r²SCAN+SOC gives holes in YBO₂Se [Cmc2₁] a thermopower S with 1e+18 carriers/cm³ at 300 K of 530 μV K⁻¹, a thermopower S with 1e+19 carriers/cm³ at 300 K of 332 μV K⁻¹, a thermopower S with 1e+20 carriers/cm³ at 300 K of 138 μV K⁻¹ and a thermopower S with 1e+21 carriers/cm³ at 300 K of 13 μV K⁻¹.